First-principles data

Li2MnP2O7 (P21/c) by r2SCAN+U → elastic constant C11 135 GPa, elastic constant C12 46.7 GPa, elastic constant C13 48.9 GPa, elastic constant C22 125 GPa, elastic constant C23 48.9 GPa, elastic constant C33 141 GPa
MnB2O4 (P21/c) by r2SCAN+U → elastic constant C44 109 GPa, elastic constant C55 108 GPa, elastic constant C66 100 GPa, elastic constant C15 14.8 GPa, elastic constant C25 -9.5 GPa, elastic constant C35 11.2 GPa
Rh2InP (Pmmn) by DFT (r2SCAN) → elastic constant C44 60.1 GPa, elastic constant C55 65.8 GPa, elastic constant C66 82.5 GPa
MgTa2O6 (Pmn21) by DFT (r2SCAN) → elastic constant C11 408 GPa, elastic constant C12 51.5 GPa, elastic constant C13 54.7 GPa, elastic constant C22 286 GPa, elastic constant C23 95.9 GPa, elastic constant C33 223 GPa
Pd3AuBi (P21/m) by DFT (r2SCAN) → elastic constant C46 2.0 GPa
Sr2Nb2O7 (C2/m) by DFT (r2SCAN) → elastic constant C44 35.9 GPa, elastic constant C55 35.4 GPa, elastic constant C66 22.4 GPa, elastic constant C15 -12.7 GPa, elastic constant C25 15.8 GPa, elastic constant C35 -0.8 GPa
CaLa2MoO6 (P21/c) by r2SCAN+U → elastic constant C44 68.8 GPa, elastic constant C55 52.0 GPa, elastic constant C66 65.9 GPa, elastic constant C15 4.5 GPa, elastic constant C25 10.4 GPa, elastic constant C35 -9.4 GPa
Cu6MnTaSe8 (F-43m) by DFT (r2SCAN) → elastic constant C11 71.5 GPa, elastic constant C12 19.0 GPa, elastic constant C44 19.3 GPa
Ca2ZrRh3 (Cmmm) by DFT (r2SCAN) → elastic constant C11 153 GPa, elastic constant C12 72.8 GPa, elastic constant C13 66.5 GPa, elastic constant C22 157 GPa, elastic constant C23 69.1 GPa, elastic constant C33 141 GPa
MgS (F-43m) by DFT (r2SCAN) → elastic constant C11 75.0 GPa, elastic constant C12 52.1 GPa, elastic constant C44 32.0 GPa
Ba2MnGaTe5 (Cmc21) by r2SCAN+rVV10 → elastic constant C11 61.1 GPa, elastic constant C12 19.6 GPa, elastic constant C13 24.3 GPa, elastic constant C22 34.7 GPa, elastic constant C23 20.5 GPa, elastic constant C33 45.0 GPa
BiZn2ScO6 (R3) by DFT (r2SCAN) → elastic constant C11 283 GPa, elastic constant C12 139 GPa, elastic constant C13 110 GPa, elastic constant C33 232 GPa, elastic constant C44 64.3 GPa, elastic constant C14 -1.0 GPa
La4CoNi3 (Pmm2) by DFT (r2SCAN) → elastic constant C44 25.3 GPa, elastic constant C55 12.8 GPa, elastic constant C66 14.1 GPa
AuSeO3 (P-1) by r2SCAN+rVV10 → elastic constant C11 79.3 GPa, elastic constant C12 29.5 GPa, elastic constant C13 39.0 GPa, elastic constant C22 39.0 GPa, elastic constant C23 17.2 GPa, elastic constant C33 42.7 GPa
Y2CrIr3 (R-3m) by DFT (r2SCAN) → elastic constant C11 311 GPa, elastic constant C12 113 GPa, elastic constant C13 110 GPa, elastic constant C33 277 GPa, elastic constant C44 44.6 GPa, elastic constant C14 5.3 GPa
Sc2(CN2)3 (C2/m) by DFT (r2SCAN) → elastic constant C46 0.6 GPa
RuRh4Pt5 (P4/mmm) by DFT (r2SCAN) → elastic constant C11 443 GPa, elastic constant C12 167 GPa, elastic constant C13 200 GPa, elastic constant C33 341 GPa, elastic constant C44 147 GPa, elastic constant C66 101 GPa
La3CrWO6S3 (P63/m) by DFT (r2SCAN) → elastic constant C11 194 GPa, elastic constant C12 77.7 GPa, elastic constant C13 59.1 GPa, elastic constant C33 206 GPa, elastic constant C44 53.8 GPa
Sc2TiIn3 (Cmmm) by DFT (r2SCAN) → elastic constant C44 65.5 GPa, elastic constant C55 65.8 GPa, elastic constant C66 50.4 GPa
C2H8Cl2MnN4O2 (Iba2) by r2SCAN+rVV10 → elastic constant C44 6.6 GPa, elastic constant C55 4.6 GPa, elastic constant C66 18.7 GPa
GaSe (C2/m) by r2SCAN+rVV10 → elastic constant C46 11.4 GPa
In4Sn5 (C2/m) by DFT (r2SCAN) → elastic constant C46 -0.5 GPa
MnCrV4O12 (P1) by r2SCAN+U → elastic constant C24 2.8 GPa, elastic constant C25 -5.0 GPa, elastic constant C26 16.2 GPa, elastic constant C34 2.1 GPa, elastic constant C35 13.1 GPa, elastic constant C36 -5.1 GPa
filled skutterudite YbCo4P12 by DFT (r2SCAN) → elastic constant C11 318 GPa, elastic constant C12 65.0 GPa, elastic constant C44 105 GPa
Nb2FePdSn2 (I-42d) by DFT (r2SCAN) → elastic constant C11 256 GPa, elastic constant C12 115 GPa, elastic constant C13 109 GPa, elastic constant C33 265 GPa, elastic constant C44 67.7 GPa, elastic constant C66 58.6 GPa
YCu3Se3 (R-3) by DFT (r2SCAN) → elastic constant C15 -5.3 GPa
CaSc2Pd3 (P4/mmm) by DFT (r2SCAN) → elastic constant C11 128 GPa, elastic constant C12 73.9 GPa, elastic constant C13 63.8 GPa, elastic constant C33 132 GPa, elastic constant C44 31.3 GPa, elastic constant C66 37.4 GPa
La4Ag3In2 (C2/m) by DFT (r2SCAN) → elastic constant C11 76.2 GPa, elastic constant C12 34.2 GPa, elastic constant C13 33.2 GPa, elastic constant C22 81.4 GPa, elastic constant C23 36.9 GPa, elastic constant C33 72.6 GPa
BiSe2 (C2/m) by r2SCAN+rVV10 → elastic constant C46 5.3 GPa
Sc3Rh5 (Cmmm) by DFT (r2SCAN) → elastic constant C44 87.5 GPa, elastic constant C55 68.1 GPa, elastic constant C66 84.3 GPa
Sr2Mo2O5N (Pmmm) by r2SCAN+U → elastic constant C11 397 GPa, elastic constant C12 87.7 GPa, elastic constant C13 150 GPa, elastic constant C22 314 GPa, elastic constant C23 91.6 GPa, elastic constant C33 325 GPa
BaB4O6F2 (P21/c) by DFT (r2SCAN) → elastic constant C46 1.9 GPa